Computed values

Crystal  Symmetry  System  observed  Functional  Remark  Result
LiIO3  P63  -  formation enthalpy = -503 kJ/mol, or -1.04 eV/atom (298 K)  r2SCAN, corrected for spin-orbit coupling  -  formation enthalpy -0.99 eV/atom
Ca2AsPO7  Cm  hole carriers  -  HSE06+SOC  -  highest power factor normalised by the relaxation time at 300 K 6.5 ×10¹⁰ W/(m K² s); highest power factor normalised by the relaxation time at 600 K 8.2 ×10¹⁰ W/(m K² s); highest power factor normalised by the relaxation time at 900 K 8.8 ×10¹⁰ W/(m K² s)
KAg2MoBr8  P-1  -  -  HSE06 hybrid DFT  -  calculated VBM–CBM gap 0.16 eV
MgZnGa  P-6m2  Ag atom occupying a Zn lattice site (Ag_Zn), site fraction 1/12  -  r2SCAN+D3(BJ)  -  N(E) within ~0.4 eV of E_F 0.263 states/eV per atom
LaNbO4(110)/BaZnOS(010)  -  -  -  r2SCAN+rVV10  -  work of interfacial separation 0.70 J/m^2; d_min (film–substrate) 2.78 Å; interfacial dipole energy -0.95 eV
CdGa2Te4  P-42m  -  -  DFT (PBEsol)  doubtful  static ε_r 13.7
HgNbSe3  Cmcm  -  -  r2SCAN+rVV10  -  formation enthalpy -0.58 eV/atom
Ca5Ge2As6  Pbam  -  -  r2SCAN meta-GGA  -  bulk modulus B_0 50 GPa
InAlPBi  P3m1  -  -  revTPSS  -  N(E) within ~0.2 eV of E_F 0.284 states/eV per atom; Fermi-surface average of v_F 3.931 10⁵ m/s
Ca8Zn6AlCd  Cmmm  -  -  SevenNet-l3i5 (machine-learned potential)  -  V/N 25.7 Å³/atom
(001)-oriented SrMgPt surface  Pnma  terminated by Sr over Pt  -  r2SCAN meta-GGA  -  out-of-plane displacement of outer strontium atoms (positive away from the slab centre) 0.07 Å
Hf3C2N  Immm  -  -  r2SCAN meta-GGA  -  Hf 5d PDOS per atom integrated over occupied states 2.5; centre of gravity of the occupied Hf 5d states with respect to the Fermi energy -4.25 eV; C 2p PDOS per atom integrated over occupied states 3.4; centre of gravity of the occupied C 2p states with respect to the Fermi energy -3.62 eV; N 2p PDOS per atom integrated over occupied states 4.2; centre of gravity of the occupied N 2p states with respect to the Fermi energy -5.04 eV
Cs4Ag2BiSb  Amm2  -  -  r2SCAN+rVV10  -  ΔE_hull 0.0 meV per atom; E_coh 2.31 eV/atom; D_calc 5.37 g/cm³; ΔE_f with SOC -0.460 eV/atom
(111)-oriented Fe9Co7 surface  Pm-3m  terminated by FeCo3 over 4 Fe and, on the other side, terminated by 4 Fe over 4 Co  -  r2SCAN meta-GGA  -  average surface energy of the two slab faces 2.98 J/m^2; directionally averaged mean tensile surface stress f 2.2 N/m
film of YIn3 on Ga2AsSb(001)  -  -  -  r2SCAN with HSE06 band edges  this method failed its lab check  electron Schottky barrier 0.01 eV; hole Schottky barrier 0.41 eV
NaBiVCl6  P-31c  -  -  r2SCAN+U+rVV10  -  ΔE_hull 7 meV per atom; D_calc 3.58 g/cm³; ΔE_f with SOC -1.460 eV/atom
TlAlS2  I4/mcm  -  -  HSE06 hybrid DFT  without LO-TO splitting  highest phonon wavenumber at q = 0 (without LO–TO splitting) 501 cm-1
SnMoS2Se2  P-6m2  at the lattice parameters of TiMoS2Se2  -  r2SCAN+rVV10  -  mean nearest-neighbour distance 2.526 Å; mean distance between the tin site and the 6 closest atoms 2.522 Å
Rb6Li2Ag4BiSb3  Cm  -  -  DFT (PBEsol)  doubtful: the cell and its end members may not have kept one structure  energy of mixing ΔE_mix (reference states: Rb3LiAg2Bi2 and Rb3LiAg2Sb2, both in space group Pm) -0.381 meV per atom
Hf3Zr2TiAg6  Cmm2  -  -  DFT (PBEsol)  -  N(E) within ~0.4 eV of E_F 0.543 states/eV per atom; Hill shear modulus 56.75 GPa; Young's modulus E in the Hill approximation 148.4 GPa; highest Gamma-point phonon wavenumber of the calculated cell 225.5 cm-1; energy of mixing ΔE_mix (reference states: HfZrAg2 and HfTiAg2, both in space group P4mm) 7.827 meV per atom; Poisson's ratio (Hill) 0.307
Sr3GeSe4  Pmn21  -  -  r2SCAN+rVV10  -  mean net atomic charge of Sr from Bader analysis 1.50 e; mean net atomic charge of Ge from Bader analysis 0.70 e; mean net atomic charge of Se from Bader analysis -1.30 e
Ru2Ir3Ag3  Pmm2  -  -  HSE12  -  N(E) within ~0.2 eV of E_F 0.756 states/eV per atom
Li2PrTbO2Se2  P4mm  -  -  r2SCAN meta-GGA  4f levels left out  ΔE_hull 15 meV per atom; D_calc 5.86 g/cm³
Ag2GeO3  P212121  Ga atom occupying a Ge lattice site (Ga_Ge)  -  r2SCAN with HSE06 band edges  further charges may be stable  (0/−1) thermodynamic transition level above the valence band edge 0.59 eV; (0/−1) thermodynamic transition level below the conduction band edge 0.72 eV
Ga2AlAsTe3  Cm  calculated at 600 K  -  r2SCAN+rVV10  -  intragranular κ_lat along the a axis (grain size 100 nm) 1.5 W/mK; κ_L ∥ b (within one 100 nm grain) 3.1 W/mK; c-axis lattice thermal conductivity of a single 100 nm grain 1.5 W/mK
AuGaTe2  I-42d  uniaxially strained by +1.2% along [110]  -  DFT (PBEsol)  -  V/N 29.6 Å³/atom
RbYbP4O12  P21/c  -  -  r2SCAN meta-GGA  -  mean net atomic charge of Rb from Bader analysis 0.91 e; mean net atomic charge of Yb from Bader analysis 2.35 e; mean net atomic charge of P from Bader analysis 3.87 e; mean net atomic charge of O from Bader analysis -1.56 e
Cd3Se2S  Cc  interstitial Cu (Cu_i)  -  a hydrogen-like model (on r2SCAN+rVV10's band mass)  a hydrogen-like estimate  distance of the deepest charge transition level from the closer band edge 0.02 eV
CuBSe2(101)/ZrS3(001)  -  -  -  r2SCAN+rVV10  -  work of interfacial separation 0.448 J/m^2; d_min (film–substrate) 2.24 Å; interfacial dipole energy 0.0732 eV
B6As  R-3m  hole carriers  -  HSE06+SOC  -  Seebeck coefficient S at T = 900 K and doping concentration 1e+18 cm⁻³ 719 μV K⁻¹; Seebeck coefficient S at T = 900 K and doping concentration 1e+19 cm⁻³ 523 μV K⁻¹; Seebeck coefficient S at T = 900 K and doping concentration 1e+20 cm⁻³ 343 μV K⁻¹; Seebeck coefficient S at T = 900 K and doping concentration 1e+21 cm⁻³ 209 μV K⁻¹
LaPt5Si3  Cmcm  -  -  r2SCAN meta-GGA  -  reflectance at 450 nm 42 %; reflectance at 550 nm 47 %; reflectance at 633 nm 49 %; reflectance at 650 nm 49 %
Sc3CO2  Immm  -  -  r2SCAN meta-GGA  -  width of the photon-energy range with hyperbolic dispersion 0.00 eV; average interband ε₂ between 800 and 2500 nm 2.1